SrGaSiH (P3m1) by r²SCAN → calculated bandgap 0.70 eV